Calculated properties

r²SCAN+rVV10 predicts that RbF in Pm-3m has a formation energy of -2.9 eV per atom. When RbF (Fm-3m) is measured, the formation enthalpy is -131.9 kcal/mol (298 K).
DFT (PBE) predicts that CrV2N3 in P-62m has a formation energy of -0.9 eV per atom.
DFT (PBE) gives CsRhPtPb2 in Cccm a formation energy of -0.2 eV per atom.
r²SCAN+U gives Li6CoF8 in Fm-3m a formation energy of -3.0 eV per atom.
r²SCAN+rVV10 gives TiV4B4P3 in P-6m2 a formation energy of -0.9 eV per atom.
r²SCAN+U predicts that Sr3Ta2V2O12 in P4/mmm has a formation energy of -3.1 eV per atom.
DFT (r2SCAN) gives Pt5TlSi in P4/mmm a formation energy of -0.4 eV per atom.
DFT (r2SCAN) predicts that BaMg2F6 in P4/mmm has a formation energy of -3.9 eV per atom.
r²SCAN+rVV10 predicts that MnNiSbSe in P3m1 has a formation energy of -0.3 eV per atom.
DFT (PBEsol) predicts that Hf2MoC2N in I4mm has a formation energy of -1.0 eV per atom.
DFT (PBE) gives RbV2O4 in C2/m a formation energy of -2.2 eV per atom.
r²SCAN+rVV10 predicts that Tl2AuPTe4 in I-42m has a formation energy of -0.1 eV per atom.
DFT (r2SCAN) predicts that SrLaO2 in P4/nmm has a formation energy of -3.0 eV per atom.
r²SCAN+rVV10 gives Pb3SnS3I2 in P3m1 a formation energy of -0.6 eV per atom.
DFT (r2SCAN) gives Li3Ga2 in R-3m a formation energy of -0.4 eV per atom.
DFT (r2SCAN) gives CrSI in P4_2/mmc a formation energy of -0.8 eV per atom.
DFT (PBE) gives Ta3W2Al3 in P63/mcm a formation energy of -0.1 eV per atom.
DFT (r2SCAN) predicts that La4Ir16B16H in P-4 (no spin) has a formation energy of -0.6 eV per atom.
r²SCANh gives K3Sb2(NO3)2F7 in C2/m a formation energy of -1.9 eV per atom.
r²SCAN+rVV10 predicts that monoclinic double perovskite Sr2CrSbO6 in C2/m has a formation energy of -2.6 eV per atom.
DFT (r2SCAN) predicts that Gd2AuON in I-4m2 has a formation energy of -1.9 eV per atom.
DFT (r2SCAN) predicts that TiTaVAl5 in P4/mmm has a formation energy of -0.4 eV per atom.
r²SCANh gives LiBeAlF6 in P312 a formation energy of -3.5 eV per atom.
r²SCAN+rVV10 predicts that Ni3TlIn2 in P6/mmm has a formation energy of -0.1 eV per atom.